Calculated properties

InAlN2 (space group P3m1) by DFT-LDA (remark: doubtful) -> static dielectric constant ε_0 10